Simulation summary

BaZnB2O5 in C2, #5, conduction electrons / r²SCAN with spin–orbit coupling / highest power factor over relaxation time (300 K): 3.0 ×10¹⁰ W/(m K² s) / highest power factor over relaxation time (600 K): 8.4 ×10¹⁰ W/(m K² s) / highest power factor over relaxation time (900 K): 15 ×10¹⁰ W/(m K² s)
VFe6Si in P4/mmm, #123 / DFT (r2SCAN) / reflectance (450 nm): 57 % / reflectance (550 nm): 58 % / reflectance (633 nm): 58 % / reflectance (650 nm): 59 %
L12 HfPt3 in Pm-3m / DFT (r2SCAN) / mean Bader charge (Hf): 2.01 e / mean Bader charge (Pt): -0.67 e
wurtzite-stannite Cu2CdSiS4 / r²SCAN+rVV10 / net magnetic moment: 0.00 μB/atom
silicon monosulfide (SiS) in Cmc21, #36 / r²SCAN with spin–orbit coupling (remark: The undoped crystal's own electrons and holes change the coefficient by 10 μV/K or more up to 10¹⁹ per cm³ at 600 K and up to 10¹⁹ at 900 K, and the second set's often at heavier doping and lower temperature too. Those values, of which some even have their sign reversed, hang on the gap, and on giving electrons and holes the same relaxation time. r2SCAN usually makes a gap too narrow. HSE06 gives these bands a gap of 0.83 eV) / undoped Seebeck coefficient (a, 300 K): -546 μV/K / undoped Seebeck coefficient (a, 600 K): -306 μV/K / undoped Seebeck coefficient (a, 900 K): -218 μV/K / undoped Seebeck coefficient (b, 300 K): 433 μV/K / undoped Seebeck coefficient (b, 600 K): 314 μV/K / undoped Seebeck coefficient (b, 900 K): 270 μV/K
InSeS in P21/c / r²SCAN+rVV10 / energy above hull: 94 meV/atom / cohesive energy: 3.33 eV/atom / density: 4.84 g/cm³
Ta2TiSi2C5 in P3m1, #156 / rVV10 / calculated band gap: 0.00 eV
K2AgEuCl6 in R-3m, #166 / r²SCAN+rVV10 / field gradient Vzz (Cl): 5.95 ×10²¹ V/m² / field gradient's asymmetry (Cl): 0.06 / quadrupole coupling size (Cl): 11.8 MHz / highest NQR line (Cl): 5.88 MHz